Formula, Symmetry, Case, Method, Result
Ti-Mn-Rh compound Ti4Mn3Rh, "P4/mmm, tetragonal", -4.5% uniaxial strain parallel to [110], rSCAN, density of states N(E) averaged over approximately EF ± 0.2 eV 0.781 states/eV per atom; elastic strain energy 16.11 meV per atom; applied uniaxial stress (σ > 0 for tension) -8.522 GPa
Zr-Co-Cu compound Zr5Co2Cu, "I4/mcm, tetragonal", -, r2SCAN, atomic volume 18.3 Å3/atom
Ga2GeSb, "Pm, monoclinic", -, r2SCAN+rVV10, E_f -0.06 eV/atom
TaRh5In4, P4/mmm, -, r2SCAN, principal component of the electric field gradient at the tantalum site 7.98 ×10²¹ V/m²; η of the EFG at Ta 0.00; Ta quadrupolar coupling magnitude 611 MHz; frequency of the uppermost Ta NQR line 131 MHz